[PBEsol+DMFT] NbSnS₂Se₂ (P-6m2): electronic specific heat coefficient C_el/T = 8.616 mJ/(mol K²)
[PBEsol+DMFT] TiCoSi₄ (R-3m): electronic specific heat coefficient C_el/T = 4.764 mJ/(mol K²)
[PBEsol+DMFT] PtZn4Co4 (Cm): electronic specific heat coefficient C_el/T = 92.88 mJ/(mol K²)
[PBEsol+DMFT] TiNbAl2 (P4/mmm): electronic specific heat coefficient C_el/T = 6.844 mJ/(mol K²)
[PBEsol+DMFT] V₇Rh₆ (R-3m): electronic specific heat coefficient C_el/T = 64.13 mJ/(mol K²)
[PBEsol+DMFT] V₃Nb₃Pt₂ (R32): electronic specific heat coefficient C_el/T = 45.088 mJ/(mol K²)
[PBEsol+DMFT] ordered Hf₀.₅Ti₀.₅Fe₂Al (P4/nmm), 2 + 2 superlattice: electronic specific heat coefficient C_el/T = 23.004 mJ/(mol K²)
[PBEsol+DMFT] LiPdAu (Imma), 1 + 1 superlattice: electronic specific heat coefficient C_el/T = 2.364 mJ/(mol K²)